PbSnSSe in Cm, substitutional arsenic on the sulfur site (AsS) (site 1 of 2), 1 in 9
functional: hybrid DFT (HSE06)
remark: doubtful
substitutional energy: 1.28 eV

Bi4Se3 in R-3m, on the lattice of Sb4Se3
functional: rev-vdW-DF2
DOS within ~0.4 eV of EF: 0.188 states/eV per atom